Computed values

Task: estimate the PET-OMat-S (machine-learned potential) result for YNi4Sn [No. 65].
Answer: unit cell volume (12 atoms) 182.8 Å³ and volume per atom 15.23 Å³

Q: What does rVV10 give for Sn3STe5 [P3m1]?
A: The unit cell volume is 278.3 Å³ and the number of formula units Z is 1.

Q: What does PBE give for VCr2C2 [No. 63]?
A: The unit cell volume (20 atoms) is 184.6 Å³ and the volume per atom is 9.230 Å³.

Q: What does r2SCAN give for Pt6InGe [No. 69]?
A: The unit cell volume (Z = 4) is 506.7 Å³.